Calculated properties

We ran r2SCAN meta-GGA on MgMnInS4 [Imma, no. 74] and found that its cell volume is 588.3 Å³, its number of formula units Z is 4 and its volume per atom is 21.01 Å³. We ran r²SCAN+rVV10 on (N4H4)(Cl2)2 [P-1, no. 2] and found that its volume of the conventional unit cell (12 atoms) is 167.4 Å³ and its volume per atom is 13.95 Å³. We ran r2SCAN meta-GGA on CsBr2F [P4/mmm] and found that its conventional cell volume is 133.7 Å³ and its number of atoms in the cell is 4. We ran r2SCAN meta-GGA on NpMn2 [Fd-3m, no. 227] and found that its unit cell volume is 413.8 Å³, its number of formula units Z is 8 and its volume per atom is 17.24 Å³. We ran GGA-PBEsol on TaAu2 [P6/mmm, no. 191] and found that its volume of the unit cell is 50.42 Å³ and its number of atoms in the cell is 3. We ran EAM (force field) on alpha-titanium and found that its unit cell volume is 35.34 Å³ and its number of atoms in the cell is 2. When ZrMo2O6 [Pnnm] is calculated with r2SCAN meta-GGA, the unit-cell volume (54 atoms) is 613.4 Å³. When LiSrAs [Pnma, no. 62] is calculated with HSE06 hybrid DFT, the volume of the conventional unit cell (12 atoms) is 277.6 Å³ and the volume per atom is 23.13 Å³. When double perovskite MgLa2TiO6 is calculated with GGA-PBE, the conventional cell volume is 249.7 Å³ and the number of formula units Z is 2. When SiPCl [R3m, no. 160] is calculated with r²SCAN+rVV10, the unit cell volume (hexagonal axes) is 203.0 Å³ and the number of atoms in the cell is 9. We ran r²SCAN+rVV10 on Y6AlS3 [P21/m, no. 11] and found that its unit cell volume (20 atoms) is 497.0 Å³ and its volume per atom is 24.85 Å³. We ran r2SCAN meta-GGA on GeS [Pmc21] and found that its volume of the conventional unit cell is 183.7 Å³ and its number of atoms in the cell is 8. When WMo2Pt [Ama2] is calculated with r2SCAN meta-GGA, the volume of the conventional unit cell is 248.6 Å³ and the number of formula units Z is 4. When Ba2ScIrO6 [Fm-3m] is calculated with r2SCAN meta-GGA, the cell volume V (40 atoms) is 540.4 Å³ and the volume per atom is 13.51 Å³. When Ca5GaSi2 [I4/mcm] is calculated with r2SCAN meta-GGA, the cell volume (Z = 4) is 888.6 Å³. When Hf2Tl2C [P-3m1, no. 164] is calculated with r²SCAN+rVV10, the unit cell volume is 95.00 Å³ and the number of atoms in the cell is 5. When In2GaAlO6 [R3] is calculated with SevenNet-0+D3(BJ) (machine-learned potential), the volume of the unit cell (hexagonal axes) is 331.0 Å³ and the number of formula units Z is 3. When CuAgIn2Te4 [Pm, no. 6] is calculated with SevenNet-0 (machine-learned potential), the cell volume V (8 atoms) is 265.9 Å³. When Cs2MgCdAs2 [P-4m2, no. 115] is calculated with BEEF-vdW, the unit-cell volume is 200.6 Å³ and the number of formula units Z is 1. When Ba2InO3F [P4/nmm, no. 129] is calculated with r²SCAN+rVV10, the volume of the conventional unit cell is 239.7 Å³ and the number of formula units Z is 2. We ran WC on B20 CoSi [P213] and found that its cell volume is 85.42 Å³, its number of atoms in the cell is 8 and its volume per atom is 10.68 Å³. We ran PET-OMAD-S (machine-learned potential) on Ta8Mg [I4/mmm, no. 139] and found that its cell volume (18 atoms) is 320.3 Å³. We ran r2SCAN meta-GGA on Ca2Zn2Al3 [C2/m] and found that its cell volume (14 atoms) is 288.4 Å³. When BaTaNS2 [P4mm, no. 99] is calculated with r²SCAN+rVV10, the volume of the unit cell (5 atoms) is 102.7 Å³ and the volume per atom is 20.54 Å³.